CaMg2SbN (P4/mmm, tetragonal), evaluated at temperature T = 600 K by DFT (r2SCAN) -> size of cubic forces relative to harmonic forces in per cent for classical thermal motion 20, percent 4-phonon contribution to τ⁻¹ of heat-carrying phonons 26, tunnelling contribution as a percentage of thermal conductivity 11
BaGeB2S6 (P1, triclinic) by DFT (r2SCAN) -> refractive index for light polarized at θ = 67° from z and φ = 167° from x 2.344, refractive index for light polarized at θ = 81° from z and φ = −99° from x 2.371, refractive index for light polarized at θ = 25° from z and φ = 11° from x 2.465
La3AlO6 (Cmc21), (010) surface, ending in 2 O over O by DFT (r2SCAN) -> E_surf 1.3 J m-2
CaCu2Al (R-3m, rhombohedral) by DFT-PBEsol -> wavenumber of the lowest-lying optical phonon at the Brillouin zone centre (negative if imaginary) 115.8 1/cm
W3O8 (P2/c, monoclinic) by r2SCAN+U shifted to the HSE06 gap -> n∞ 2.57, electronic part of the relative permittivity (εel) 6.61, real part of the complex refractive index at 589 nm 2.62, zero-frequency electronic birefringence Δn(0) 0.388, refractive-index anisotropy at 589 nm 0.175, direct absorption onset at α = 1 μm⁻¹ 1.24 eV
BaSr2In2As4 (C2/m, monoclinic) by r2SCAN+rVV10 shifted to the HSE06 gap -> calculated E_onset − Eg 0.19 eV, direct absorption onset at α = 10 μm⁻¹ 1.52 eV, α_direct at λ = 589 nm 32 per μm, η_max of an ideal 0.5 μm thick solar cell (direct transitions only) 9.7 %
MgAg4Ga2 (Fddd, orthorhombic) by DFT (r2SCAN) -> density of electronic states at εF 0.22 per eV per atom
SrFeSi (P4/nmm, tetragonal) by r2SCAN+rVV10 -> principal EFG component Vzz at the Si site 1.91 ×10²¹ V/m², EFG asymmetry (Si) 0.05
YCuW2O8 (P-1), Zr on Y's site by hybrid DFT (HSE06) (remark: further charges may be stable) -> (1+/0) defect level above the top of the valence band 1.67 eV, (1+/0) defect level below the bottom of the conduction band 0.69 eV
Y3VO6 (Cmc21) by r2SCAN+U -> shear modulus of elasticity 66.5 GPa, Young's modulus 171 GPa, ν 0.28, mass per unit volume 5.21 g/cm3, bulk modulus 130 GPa, universal anisotropy index A^U 0.43
AlGeTe2 (R-3m, rhombohedral), keeping the InGeTe2 lattice by MACE-MPA-0 (machine-learned potential) -> wavenumber of the lowest-lying optical phonon at the Brillouin zone centre (negative if imaginary) -103.4 1/cm
Zr6Co2Ni (Immm, orthorhombic) by DFT (r2SCAN) -> net magnetization 0.1 μB/atom
Ta2Mn3Co (R-3m, rhombohedral), (11-20) surface plane by DFT (r2SCAN) -> E_surf 2.6 J m-2
F-43m LiZnP(110) on I-42m Cu2ZnGeSe4(001) by r2SCAN+rVV10 with HSE06 band edges -> Ev(LiZnP) - Ev(Cu2ZnGeSe4) 0.322 eV, Ec(LiZnP) - Ec(Cu2ZnGeSe4) 1.38 eV
La2YScO6 (R3, rhombohedral) by HISS -> aggregate shear-wave velocity VS 3.126 km s⁻¹, Debye temperature ΘD from the average sound velocity 422.5 K
Hf2TiMnAl3 (P6mm, hexagonal) by r2SCAN+SOC (remark: doubtful) -> DOS near EF (about ±0.4 eV) 0.542 states/eV per atom, highest spin moment of any atom 3.402 Bohr magnetons, largest orbital moment magnitude on any atom 0.033 Bohr magnetons, alloy formation enthalpy from the P6/mmm parent compounds Hf2Ti2Al3 and Hf2Mn2Al3 -11.93 meV/atom
KCoO2 (I-42d, tetragonal) by r2SCAN+U and HSE06 (remark: signs depend on the cell's orientation) -> piezoelectric constant d14 10.2 pC/N, piezoelectric constant d36 129 pC/N
SrLaSbTe (R3m, rhombohedral), Y substitutional on Sr, in the growth limit that most favours this defect by r2SCAN+rVV10 with HSE06 band edges -> formation energy ΔEf with the Fermi level at the center of the bandgap -0.22 eV
InGaAl3N5 (Cm, monoclinic), Si substitutional on Al (site 2 of 3), 1 in every 9 substituted by DFT (r2SCAN) -> ΔE_sub 2.2 eV
Mg2ZnN2 (I4/mmm, tetragonal) by DFT (r2SCAN) -> root-mean-square displacement of Mg along one axis at 0 K 0.051 Å, root-mean-square displacement of Zn along one axis at 0 K 0.043 Å, root-mean-square displacement of N along one axis at 0 K 0.055 Å
Sc4PdZnAl2 (R-3m, rhombohedral) by DFT (r2SCAN) -> C_abs/V of a small sphere in water (400–700 nm) 18 μm²/μm³, C_abs/V of a small sphere in water (700–1350 nm) 6.9 μm²/μm³
Cs5PS4Cl2 (Amm2) by r2SCAN+rVV10 shifted to the HSE06 gap -> n∞ 1.76, electronic part of the relative permittivity (εel) 3.11, real part of the complex refractive index at 589 nm 1.80, zero-frequency electronic birefringence Δn(0) 0.013, refractive-index anisotropy at 589 nm 0.014, Abbe number (νd) 28
Fe4GaSb12 (Im-3, cubic) by DFT (r2SCAN) (remark: metallic, and in good metals electrons carry most of the heat) -> bulk-to-shear modulus ratio 1.47, longitudinal sound velocity vL 4.36 km s⁻¹, transverse speed of sound 2.60 km s⁻¹, mean acoustic wave velocity 2.88 km s⁻¹, θ_Debye 301 K, amorphous limit of the lattice thermal conductivity 0.66 W/mK
Ta4N5 (I4/m, tetragonal) by DFT (r2SCAN) -> volume per atom 11 Å³ per atom
NaLi2LaBi2 (P-3m1, trigonal) by PET-OMAD-S (machine-learned potential) -> Voigt–Reuss–Hill shear modulus 22.13 GPa, Young's modulus E in the Hill approximation 54.07 GPa, single-crystal elastic constant C11 67.51 GPa, single-crystal elastic constant C12 15.83 GPa, single-crystal elastic constant C13 18.96 GPa, single-crystal elastic constant C33 50.61 GPa
Co2GeAs3 (Pm) by DFT (r2SCAN) (remark: the magnetic order is undecided) -> largest site-resolved magnetic moment 0.65 Bohr magnetons, magnetisation μ0M 0.00 T, spin polarization ratio at the Fermi energy (absolute value) 0.00 %, FM stabilisation energy against the most favourable competing order -2 meV per magnetic atom
CuTiNbO5 (P2_1/c, monoclinic), NM calculation by hybrid DFT (HSE06) -> formation energy from the elements -2.5 eV per atom
RaCrF4 (I4/mcm, tetragonal) by r2SCAN+U -> in-plane (ab) electron effective mass 0.67 mₑ, effective electron mass in the c direction 0.59 mₑ
BaCaPtAl (R3m) by DFT-PBEsol -> ⟨ρλ⟩ (orientational average) 18.57 10⁻¹⁶ Ω m², in-plane ρλ product 15.72 10⁻¹⁶ Ω m², ρ × λ parallel to the c axis 29.11 10⁻¹⁶ Ω m², ν (Hill average) 0.406, longitudinal acoustic velocity (polycrystalline average) 2.408 km s⁻¹, aggregate shear-wave velocity VS 0.956 km s⁻¹
FeRh5Al4 (P4/mmm, tetragonal) by DFT (r2SCAN) -> net magnetization 0.4 μB/atom
Y3BiO7 (P-1) by GW (G0W0@r2SCAN) -> calculated smallest direct band-gap energy Eg,dir 3.69 eV, quasiparticle renormalization factor Z at the VBM 0.76, quasiparticle weight at the conduction band minimum 0.79, calculated band gap with SOC 3.60 eV, calculated smallest direct gap including spin–orbit coupling (SOC) 3.72 eV
Zr4AuSnC2 (P-6m2, hexagonal) by DFT (r2SCAN) -> ε2^inter(3 eV) 13, ε2^inter(5 eV) 10